Computed values

We ran B3LYP on hexagonal PdKCsGe2 (#187) (remark: without LO-TO splitting) and found that its ω_max(Γ) is 382 cm^-1.

When Ni2In3 (P-3m1) is calculated with GGA-PBEsol (remark: without LO-TO splitting), the ω_max(Γ) is 211 cm^-1.